First-principles data

CsCrS2 (R-3m) was studied in HSE06 (remark: other calculations of this phase find no net moment), where its magnetic moment per formula unit equals 3.0 μB.